r²SCAN+rVV10 with HSE06 band edges run on Zn3BeTe4 (space group I-42m, tetragonal), F substitutional on Te (F_Te) finished: zero-phonon transition energy for hole capture by the q = 0 defect = 1.70 eV, structural relaxation energy after a defect of charge 0 captures a hole = 0.95 eV, average phonon energy for hole capture in charge state 0 = 17 meV, lower limit of the Huang-Rhys parameter for hole capture at q = 0 = 56.2, classical barrier ΔEb for non-radiative hole capture in the 0 charge state = 0.15 eV, luminescence peak if a centre of charge 0 captures a hole radiatively = 0.75 eV
r²SCAN with HSE06 band edges run on RuSi4P4 (space group P1, triclinic), Se substitutional on P (Se_P), Wyckoff site 1a, x = 0.34, y = 0.23, z = 0.76 finished: zero-phonon transition energy for hole capture by the q = -1 defect = 1.68 eV, structural relaxation energy after a defect of charge -1 captures a hole = 0.55 eV, average phonon energy for hole capture in charge state -1 = 29 meV, lower limit of the Huang-Rhys parameter for hole capture at q = -1 = 18.7, classical barrier ΔEb for non-radiative hole capture in the -1 charge state = 0.58 eV, luminescence peak if a centre of charge -1 captures a hole radiatively = 1.13 eV
r²SCAN with HSE06 band edges run on 15R-ZnS (space group R3m, rhombohedral), Fe substitutional on Zn (Fe_Zn), Wyckoff site 3a, x = 0, y = 0, z = 0.27 finished: no-phonon line energy for electron trapping by the defect in charge state +1 = 2.36 eV, relaxation energy for electron capture in charge state +1 = 0.27 eV, avg. phonon energy (e⁻ capture at q = +1) = 33 meV, S (Huang–Rhys, lower bound) for e⁻ capture at q = +1 = 8.3, classical barrier for nonradiative electron capture in the +1 charge state = 3.99 eV, emission peak energy for radiative electron capture in charge state +1 = 2.08 eV
r²SCAN+rVV10 with HSE06 band edges run on KAuSe (space group Cmcm), As on Se's site finished: zero-phonon transition energy for hole capture by the q = -1 defect = 1.40 eV, structural relaxation energy after a defect of charge -1 captures a hole = 0.26 eV, average phonon energy for hole capture in charge state -1 = 18 meV, lower limit of the Huang-Rhys parameter for hole capture at q = -1 = 14.5, classical barrier ΔEb for non-radiative hole capture in the -1 charge state = 1.27 eV, luminescence peak if a centre of charge -1 captures a hole radiatively = 1.14 eV
r²SCAN with HSE06 band edges run on BaZnO2 (space group P3121), O vacancy (remark: further charges may be stable) finished: zero-phonon transition energy for hole capture by the q = +1 defect = 2.01 eV, structural relaxation energy after a defect of charge +1 captures a hole = 1.01 eV, average phonon energy for hole capture in charge state +1 = 35 meV, lower limit of the Huang-Rhys parameter for hole capture at q = +1 = 28.6, classical barrier ΔEb for non-radiative hole capture in the +1 charge state = 0.25 eV, luminescence peak if a centre of charge +1 captures a hole radiatively = 1.01 eV
r²SCAN+rVV10 with HSE06 band edges run on SrSb2F12 (space group P-1, triclinic), H interstitial (H_i) (remark: further charges may be stable) finished: zero-phonon transition energy for hole capture by the q = -1 defect = 5.07 eV, structural relaxation energy after a defect of charge -1 captures a hole = 1.76 eV, average phonon energy for hole capture in charge state -1 = 47 meV, lower limit of the Huang-Rhys parameter for hole capture at q = -1 = 37.7, classical barrier ΔEb for non-radiative hole capture in the -1 charge state = 1.55 eV, luminescence peak if a centre of charge -1 captures a hole radiatively = 3.31 eV
r²SCAN with HSE06 band edges run on wolframite-type ScTaO4, Mg substitutional on Sc (Mg_Sc) (remark: further charges may be stable) finished: no-phonon line energy for electron trapping by the defect in charge state 0 = 4.77 eV, relaxation energy for electron capture in charge state 0 = 1.32 eV, avg. phonon energy (e⁻ capture at q = 0) = 55 meV, S (Huang–Rhys, lower bound) for e⁻ capture at q = 0 = 23.8, classical barrier for nonradiative electron capture in the 0 charge state = 2.26 eV, emission peak energy for radiative electron capture in charge state 0 = 3.45 eV
r²SCAN with HSE06 band edges run on tetragonal ZrO2, Na interstitial (Na_i) (remark: further charges may be stable) finished: zero-phonon transition energy for hole capture by the q = 0 defect = 5.24 eV, average phonon energy for hole capture in charge state 0 = 71 meV, luminescence peak if a centre of charge 0 captures a hole radiatively = 4.57 eV
r²SCAN with HSE06 band edges run on Zn4Se3S (space group R3m, rhombohedral), S antisite on the Zn site (S_Zn), Wyckoff site 3a, x = 0, y = 0, z = 0 finished: no-phonon line energy for electron trapping by the defect in charge state -1 = 1.32 eV, relaxation energy for electron capture in charge state -1 = 1.70 eV
r²SCAN with HSE06 band edges run on NaTa3O8 (space group Ibam, orthorhombic), N substitutional on O (N_O), Wyckoff position 16k (0.19, 0.36, 0.3) (remark: further charges may be stable) finished: no-phonon line energy for electron trapping by the defect in charge state 0 = 2.52 eV, relaxation energy for electron capture in charge state 0 = 1.14 eV, avg. phonon energy (e⁻ capture at q = 0) = 51 meV, S (Huang–Rhys, lower bound) for e⁻ capture at q = 0 = 22.4, classical barrier for nonradiative electron capture in the 0 charge state = 0.42 eV, emission peak energy for radiative electron capture in charge state 0 = 1.38 eV
r²SCAN with HSE06 band edges run on ScVO2(SeO3)2 (space group P21/c, monoclinic), H interstitial (H_i) finished: zero-phonon transition energy for hole capture by the q = 0 defect = 2.04 eV, structural relaxation energy after a defect of charge 0 captures a hole = 0.90 eV, average phonon energy for hole capture in charge state 0 = 86 meV, classical barrier ΔEb for non-radiative hole capture in the 0 charge state = 0.36 eV, luminescence peak if a centre of charge 0 captures a hole radiatively = 1.14 eV, photoluminescence linewidth at room temperature for recombination of a valence-band hole with the defect in charge state 0 = 0.68 eV
r²SCAN with HSE06 band edges run on Be2GeSiP4 (space group I-4, tetragonal), O substitutional on P (O_P) finished: no-phonon line energy for electron trapping by the defect in charge state +1 = 1.00 eV, relaxation energy for electron capture in charge state +1 = 0.34 eV, avg. phonon energy (e⁻ capture at q = +1) = 35 meV, S (Huang–Rhys, lower bound) for e⁻ capture at q = +1 = 10.0, classical barrier for nonradiative electron capture in the +1 charge state = 0.32 eV, emission peak energy for radiative electron capture in charge state +1 = 0.66 eV